rhombohedral silver hexachlororhenate in R$\bar{3}$, No. 148 was studied in r2SCAN+rVV10, where its unit cell volume (hexagonal axes) equals 607.5 Å³, its number of formula units Z equals 3 and its volume per atom equals 22.50 Å³.